tetragonal Ir<sub>5</sub>Sb<sub>5</sub>Ta<sub>4</sub> (I-4, tetragonal)
functional: DFT (r2SCAN)
remark: signs depend on the cell's orientation
piezoelectric stress constant (e<sub>14</sub>): 0.29 C/m2
piezoelectric stress constant (e<sub>15</sub>): -0.19 C/m2
piezoelectric stress constant (e<sub>31</sub>): -0.21 C/m2
piezoelectric stress constant (e<sub>36</sub>): 0.30 C/m2

Aurivillius-phase strontium bismuth tantalate (Cmc2<sub>1</sub>, orthorhombic)
functional: DFT (r2SCAN)
remark: signs depend on the cell's orientation
piezoelectric stress constant (e<sub>15</sub>): -0.06 C/m2
piezoelectric stress constant (e<sub>24</sub>): 4.18 C/m2
piezoelectric stress constant (e<sub>31</sub>): 1.32 C/m2
piezoelectric stress constant (e<sub>32</sub>): 2.28 C/m2
piezoelectric stress constant (e<sub>33</sub>): 4.11 C/m2

trigonal barium calcium carbonate (BaCa(CO<sub>3</sub>)<sub>2</sub>) (P321, trigonal)
functional: DFT (r2SCAN)
remark: signs depend on the cell's orientation
piezoelectric stress constant (e<sub>11</sub>): -0.02 C/m2
piezoelectric stress constant (e<sub>14</sub>): 0.00 C/m2

monoclinic O<sub>5</sub>SrTi<sub>2</sub> (C2, monoclinic)
functional: DFT (r2SCAN)
remark: signs depend on the cell's orientation
piezoelectric stress constant (e<sub>14</sub>): 0.00 C/m2
piezoelectric stress constant (e<sub>16</sub>): 0.06 C/m2
piezoelectric stress constant (e<sub>21</sub>): 0.23 C/m2
piezoelectric stress constant (e<sub>22</sub>): 2.28 C/m2
piezoelectric stress constant (e<sub>23</sub>): 0.10 C/m2
piezoelectric stress constant (e<sub>25</sub>): -0.02 C/m2

alpha-lithium hexafluoroaluminate
functional: DFT (r2SCAN)
remark: signs depend on the cell's orientation
piezoelectric stress constant (e<sub>15</sub>): 0.03 C/m2
piezoelectric stress constant (e<sub>24</sub>): -0.19 C/m2
piezoelectric stress constant (e<sub>31</sub>): -0.07 C/m2
piezoelectric stress constant (e<sub>32</sub>): -0.16 C/m2
piezoelectric stress constant (e<sub>33</sub>): -0.01 C/m2

rhombohedral potassium tetracyanocuprate(I) (K<sub>3</sub>Cu(CN)<sub>4</sub>) (R3c, rhombohedral)
functional: DFT (r2SCAN)
remark: signs depend on the cell's orientation
piezoelectric stress constant (e<sub>15</sub>): -0.09 C/m2
piezoelectric stress constant (e<sub>22</sub>): 0.17 C/m2
piezoelectric stress constant (e<sub>31</sub>): -0.21 C/m2
piezoelectric stress constant (e<sub>33</sub>): 0.15 C/m2

Pb2(BO3)Br (P321)
functional: DFT (r2SCAN)
remark: signs depend on the cell's orientation
piezoelectric stress constant (e<sub>11</sub>): 0.04 C/m2
piezoelectric stress constant (e<sub>14</sub>): -0.10 C/m2

cubic Bi<sub>12</sub>CoO<sub>20</sub> (I23, cubic)
functional: r2SCAN+U and HSE06
remark: signs depend on the cell's orientation
piezoelectric stress constant (e<sub>14</sub>): -1.23 C/m2